Simulation summary

trigonal yttrium copper silver selenide Y4CuAg3Se8 (space group P3m1) by hybrid DFT (HSE06) → enthalpy of formation -1.45 eV atom⁻¹
MgSc3Pt2 (space group P4/mmm) by DFT (r2SCAN) → enthalpy of formation -0.93 eV atom⁻¹
orthorhombic Sr-Au-Sn compound SrAu10Sn (space group Pmmm) by DFT (r2SCAN) → enthalpy of formation -0.20 eV atom⁻¹
tetragonal Nb2SiTe2 (space group I4/mmm) by vdW-DF-cx → enthalpy of formation -0.28 eV atom⁻¹